r2SCAN meta-GGA predicts that Ge₆Rh₇Y₄ (Im3̄m) has an energy above hull of 0.0 meV/atom, a cohesive energy of 5.58 eV/atom, a states at Fermi level of 0.51 per eV per atom, an unenhanced Sommerfeld coefficient of 20.6 mJ/(mol K²) and a density of 8.60 g/cm³.

r2SCAN meta-GGA gives CGa₂Mn₄N (P3̄m1) an energy above hull of 41 meV/atom, a cohesive energy of 4.15 eV/atom, a states at Fermi level of 0.25 per eV per atom, an unenhanced Sommerfeld coefficient of 4.64 mJ/(mol K²) and a density of 6.80 g/cm³.

r2SCAN meta-GGA predicts that AsLi₃Pd₄ (I4/mmm) has an energy above hull of 38 meV/atom, a cohesive energy of 3.50 eV/atom, a states at Fermi level of 0.32 per eV per atom, an unenhanced Sommerfeld coefficient of 6.00 mJ/(mol K²) and a density of 8.09 g/cm³.

r2SCAN meta-GGA predicts that F₄MgYb (C2/c) has an energy above hull of 42 meV/atom, a cohesive energy of 5.10 eV/atom, a states at Fermi level of 0.25 per eV per atom, an unenhanced Sommerfeld coefficient of 3.54 mJ/(mol K²), a density of 5.96 g/cm³ and a formation energy with spin-orbit coupling of -3.871 eV/atom.

r2SCAN meta-GGA predicts that Ir₂ThZn₂ (P4/mmm) has an energy above hull of 0.0 meV/atom, a cohesive energy of 5.28 eV/atom, a states at Fermi level of 0.38 per eV per atom, an unenhanced Sommerfeld coefficient of 4.50 mJ/(mol K²), a density of 13.45 g/cm³ and a formation energy with spin-orbit coupling of -0.649 eV/atom.

r2SCAN meta-GGA gives As₄Y₃Zr (Cmmm) an energy above hull of 16 meV/atom, a cohesive energy of 5.37 eV/atom, a states at Fermi level of 0.23 per eV per atom, an unenhanced Sommerfeld coefficient of 4.32 mJ/(mol K²) and a density of 5.84 g/cm³.

r2SCAN meta-GGA predicts that Y6Al2CO (Fm-3m) has an energy above hull of 0.0 meV/atom, a cohesive energy of 5.29 eV/atom, a states at Fermi level of 0.41 per eV per atom, an unenhanced Sommerfeld coefficient of 9.6 mJ/(mol K²) and a density of 4.62 g/cm³.

r2SCAN meta-GGA predicts that CuMg₂Pd₉ (P4/mmm) has an energy above hull of 16 meV/atom, a cohesive energy of 4.01 eV/atom, a states at Fermi level of 0.91 per eV per atom, an unenhanced Sommerfeld coefficient of 25.8 mJ/(mol K²) and a density of 9.99 g/cm³.

r2SCAN meta-GGA gives In₃Pd₂Sr₂ (C2/m) an energy above hull of 33 meV/atom, a cohesive energy of 3.39 eV/atom, a states at Fermi level of 0.45 per eV per atom, an unenhanced Sommerfeld coefficient of 7.42 mJ/(mol K²) and a density of 6.88 g/cm³.

r2SCAN meta-GGA predicts that Ca₂Pd₁₅Sr₂ (R3̄m) has an energy above hull of 44 meV/atom, a cohesive energy of 4.09 eV/atom, a states at Fermi level of 0.90 per eV per atom, an unenhanced Sommerfeld coefficient of 40.1 mJ/(mol K²) and a density of 8.93 g/cm³.

r2SCAN meta-GGA gives Sc3RhIn2Al3 (P-62m) an energy above hull of 37 meV/atom, a cohesive energy of 4.36 eV/atom, a states at Fermi level of 0.29 per eV per atom, an unenhanced Sommerfeld coefficient of 6.12 mJ/(mol K²) and a density of 5.21 g/cm³.

r2SCAN meta-GGA gives Ni₃Pt₄W (I4/mmm) an energy above hull of 42 meV/atom, a cohesive energy of 5.75 eV/atom, a states at Fermi level of 0.99 per eV per atom, an unenhanced Sommerfeld coefficient of 18.72 mJ/(mol K²), a density of 17.33 g/cm³ and a formation energy with spin-orbit coupling of -0.162 eV/atom.

r2SCAN meta-GGA gives Cu₃Mn (I4/mmm) an energy above hull of 25 meV/atom, a cohesive energy of 3.75 eV/atom, a states at Fermi level of 0.26 per eV per atom, an unenhanced Sommerfeld coefficient of 2.44 mJ/(mol K²) and a density of 8.25 g/cm³.

r2SCAN+rVV10 predicts that La2Ir2Te (P63/mmc) has an energy above hull of 3 meV/atom, a cohesive energy of 6.43 eV/atom, a states at Fermi level of 0.27 per eV per atom, an unenhanced Sommerfeld coefficient of 3.25 mJ/(mol K²), a density of 9.59 g/cm³ and a formation energy with spin-orbit coupling of -1.186 eV/atom.

r2SCAN meta-GGA predicts that Cr₁₄FeV (Cmmm) has an energy above hull of 59 meV/atom, a cohesive energy of 3.59 eV/atom, a states at Fermi level of 0.26 per eV per atom, an unenhanced Sommerfeld coefficient of 9.6 mJ/(mol K²) and a density of 6.70 g/cm³.

r2SCAN meta-GGA gives GaMn₂Zn₅ (Pbam) an energy above hull of 0.0 meV/atom, a cohesive energy of 2.20 eV/atom, a states at Fermi level of 0.26 per eV per atom, an unenhanced Sommerfeld coefficient of 4.88 mJ/(mol K²) and a density of 7.51 g/cm³.

r2SCAN meta-GGA gives HfPtRuZn (F4̄3m) an energy above hull of 0.0 meV/atom, a cohesive energy of 5.71 eV/atom, a states at Fermi level of 0.08 per eV per atom, an unenhanced Sommerfeld coefficient of 0.76 mJ/(mol K²), a density of 14.47 g/cm³ and a formation energy with spin-orbit coupling of -0.753 eV/atom.

r2SCAN meta-GGA gives ScNiPdSi3 (I4/mmm) an energy above hull of 3 meV/atom, a cohesive energy of 5.16 eV/atom, a states at Fermi level of 0.41 per eV per atom, an unenhanced Sommerfeld coefficient of 5.88 mJ/(mol K²) and a density of 5.45 g/cm³.

r2SCAN meta-GGA predicts that Ca3YSn12 (P4/mmm) has an energy above hull of 56 meV/atom, a cohesive energy of 3.47 eV/atom, a states at Fermi level of 0.37 per eV per atom, an unenhanced Sommerfeld coefficient of 13.9 mJ/(mol K²), a density of 6.42 g/cm³ and a formation energy with spin-orbit coupling of -0.370 eV/atom.

r2SCAN meta-GGA gives La2CuGa (Pmmn) an energy above hull of 42 meV/atom, a cohesive energy of 4.05 eV/atom, a states at Fermi level of 0.59 per eV per atom, an unenhanced Sommerfeld coefficient of 5.52 mJ/(mol K²) and a density of 6.87 g/cm³.

r2SCAN meta-GGA gives Ba₃CaPt (Pm3̄m) an energy above hull of 62 meV/atom, a cohesive energy of 3.20 eV/atom, a states at Fermi level of 0.64 per eV per atom, an unenhanced Sommerfeld coefficient of 7.55 mJ/(mol K²), a density of 4.33 g/cm³ and a formation energy with spin-orbit coupling of -0.393 eV/atom.

r2SCAN meta-GGA predicts that FeIrY (Imma) has an energy above hull of 4 meV/atom, a cohesive energy of 5.89 eV/atom, a states at Fermi level of 0.55 per eV per atom, an unenhanced Sommerfeld coefficient of 3.93 mJ/(mol K²), a density of 10.77 g/cm³ and a formation energy with spin-orbit coupling of -0.588 eV/atom.

r2SCAN meta-GGA predicts that Ga₄NiPd₂Sr (R3̄m) has an energy above hull of 90 meV/atom, a cohesive energy of 3.80 eV/atom, a states at Fermi level of 0.34 per eV per atom, an unenhanced Sommerfeld coefficient of 6.40 mJ/(mol K²) and a density of 7.40 g/cm³.

r2SCAN meta-GGA gives CoPW (P2₁/m) an energy above hull of 22 meV/atom, a cohesive energy of 5.71 eV/atom, a states at Fermi level of 0.39 per eV per atom, an unenhanced Sommerfeld coefficient of 2.76 mJ/(mol K²), a density of 12.64 g/cm³ and a formation energy with spin-orbit coupling of -0.335 eV/atom.

r2SCAN+rVV10 gives Ba2BiSbSe5 (Cmc21) an energy above hull of 49 meV/atom, a cohesive energy of 3.84 eV/atom, a states at Fermi level of 0.016 per eV per atom, an unenhanced Sommerfeld coefficient of 0.36 mJ/(mol K²), a density of 5.95 g/cm³ and a formation energy with spin-orbit coupling of -1.223 eV/atom.

r2SCAN+rVV10 predicts that Ni2RhSe6 (C2/m) has an energy above hull of 16 meV/atom, a cohesive energy of 3.93 eV/atom, a states at Fermi level of 0.24 per eV per atom, an unenhanced Sommerfeld coefficient of 5.13 mJ/(mol K²) and a density of 6.91 g/cm³.

r2SCAN meta-GGA gives CoFe₆Ru (R3̄m) an energy above hull of 34 meV/atom, a cohesive energy of 4.91 eV/atom, a states at Fermi level of 0.48 per eV per atom, an unenhanced Sommerfeld coefficient of 8.96 mJ/(mol K²) and a density of 8.56 g/cm³.

r2SCAN+rVV10 gives LaNa₃Pa₂Te₆ (C2/m) an energy above hull of 35 meV/atom, a cohesive energy of 4.27 eV/atom, a states at Fermi level of 0.48 per eV per atom, an unenhanced Sommerfeld coefficient of 13.7 mJ/(mol K²), a density of 6.12 g/cm³ and a formation energy with spin-orbit coupling of -1.225 eV/atom.

r2SCAN meta-GGA predicts that HfNbPdTi (P4mm) has an energy above hull of 43 meV/atom, a cohesive energy of 5.72 eV/atom, a states at Fermi level of 0.79 per eV per atom, an unenhanced Sommerfeld coefficient of 7.48 mJ/(mol K²), a density of 10.02 g/cm³ and a formation energy with spin-orbit coupling of -0.330 eV/atom.

r2SCAN meta-GGA predicts that Cr₃P₄Pt (Pm) has an energy above hull of 122 meV/atom, a cohesive energy of 4.21 eV/atom, a states at Fermi level of 0.41 per eV per atom, an unenhanced Sommerfeld coefficient of 7.68 mJ/(mol K²), a density of 7.06 g/cm³ and a formation energy with spin-orbit coupling of -0.493 eV/atom.

r2SCAN meta-GGA gives Al₄Ga₃ (Immm) an energy above hull of 83 meV/atom, a cohesive energy of 3.19 eV/atom, a states at Fermi level of 0.37 per eV per atom, an unenhanced Sommerfeld coefficient of 6.16 mJ/(mol K²) and a density of 4.58 g/cm³.

r2SCAN meta-GGA predicts that SrZnIO6 (P312) has an energy above hull of 68 meV/atom, a cohesive energy of 3.67 eV/atom, a states at Fermi level of 0.59 per eV per atom, an unenhanced Sommerfeld coefficient of 12.51 mJ/(mol K²), a density of 4.97 g/cm³ and a formation energy with spin-orbit coupling of -1.264 eV/atom.